DFT results

[r2SCAN] RbGdPt4 (space group F-43m): volume of the conventional unit cell = 469.0 Å³, number of formula units Z = 4
[Stillinger-Weber (force field)] ordered Cd0.5Zn0.5Se0.5Te0.5 (space group Pmm2): cell volume (4 atoms) = 112.0 Å³
[PET-MAD-S 1.6 (machine-learned potential)] PdZn3 (space group P63/mmc): unit cell volume = 111.1 Å³, number of atoms in the cell = 8
[r2SCAN] MgHf2C (space group P63/mmc): unit cell volume = 145.7 Å³, number of atoms in the cell = 8, volume per atom = 18.22 Å³
[PET-OMat-S (machine-learned potential)] ScAu8Ga2 (space group C2/m): unit-cell volume = 396.0 Å³, number of atoms in the cell = 22
[r2SCAN] UIrSi (space group Pnma): cell volume V = 220.1 Å³, number of atoms in the cell = 12
[r2SCAN] Mn4Pd5Au (space group C2/m): unit cell volume = 301.2 Å³, number of formula units Z = 2
[HSE06] AlSi2C4P (space group I-42m): volume of the conventional unit cell (16 atoms) = 165.6 Å³
[HSE03] Zr2Te (space group P63/mmc): unit cell volume (6 atoms) = 145.1 Å³
[r2SCAN+rVV10] CsCuThSe3 (space group Cmcm): cell volume = 723.6 Å³, number of formula units Z = 4
[r2SCAN] Np3Se4 (space group I-43d): unit-cell volume = 701.7 Å³, number of atoms in the cell = 28
[PBEsol] HfTiSi2 (space group Pmn21): conventional cell volume = 124.8 Å³, number of formula units Z = 2, volume per atom = 15.60 Å³
[HSE06] ZnGaSnP3 (space group C2221): cell volume V (Z = 4) = 527.0 Å³
[r2SCAN] Cd3ZnSTe3 (space group Amm2): conventional cell volume = 491.6 Å³, number of formula units Z = 2
[rev-vdW-DF2] In4C2Sn (space group R3m): volume of the conventional unit cell (hexagonal axes) = 451.6 Å³, number of atoms in the cell = 21, volume per atom = 21.51 Å³
[PBEsol] CaZn3O4 (space group Amm2): unit cell volume = 217.7 Å³, number of atoms in the cell = 16
[rVV10] scheelite-type lead molybdate: unit cell volume = 368.9 Å³, number of atoms in the cell = 24
[PBEsol] WIr2Co (space group I4/mmm): conventional cell volume = 108.5 Å³, number of formula units Z = 2, volume per atom = 13.56 Å³
[r2SCAN] Ca2TiRh5Si2 (space group P4/mbm): unit-cell volume (Z = 2) = 320.2 Å³
[PET-MAD-S 1.6 (machine-learned potential)] Sr2CaTl2As4 (space group C2/m): unit cell volume = 498.4 Å³, number of formula units Z = 2
[PBEsol] Zr2HfGeSi2N8 (space group Cm): volume of the unit cell = 328.3 Å³, number of formula units Z = 2
[r2SCAN+U] ordered W0.5Mo0.5O3 (space group P-6): volume of the conventional unit cell = 369.1 Å³, number of atoms in the cell = 24
[r2SCAN] Ca3ZnO (space group Pm-3m): volume of the unit cell (Z = 1) = 110.8 Å³
[r2SCAN+rVV10] K3Ba2SrBi3 (space group Imm2): volume of the unit cell (18 atoms) = 838.1 Å³, volume per atom = 46.56 Å³
[PBEsol] ordered YHf0.75Zr0.25As (space group C2/m): volume of the conventional unit cell = 508.2 Å³, number of atoms in the cell = 24, volume per atom = 21.18 Å³
[PBEsol] Zr6RuTe2 (space group P-62m): cell volume V (9 atoms) = 188.9 Å³, volume per atom = 20.99 Å³
[r2SCAN] SrP6 (space group Fddd): cell volume = 1176 Å³, number of atoms in the cell = 56
[r2SCAN] ThCo2Ga3 (space group P6/mmm): unit cell volume = 96.06 Å³, number of atoms in the cell = 6
[HSE06] langasite-type Ca3Al3Si2TaO14: unit-cell volume = 275.2 Å³, number of formula units Z = 1
[HSE06] Al5As3Se3 (space group Pmm2): unit cell volume (Z = 1) = 264.8 Å³, volume per atom = 24.08 Å³
[PET-OMat-S (machine-learned potential)] Sc4TiMnPt6 (space group P-3m1): unit cell volume = 205.6 Å³, number of formula units Z = 1
[r2SCAN] NaAgZnSnS4 (space group I-4): unit cell volume = 378.5 Å³, number of formula units Z = 2, volume per atom = 23.66 Å³